Within r2SCAN+U+rVV10, VRhRbCl$_6$ (P312) is found to have a Rh magnetic moment of 0.08 μ_B and a V magnetic moment of 2.43 μ_B.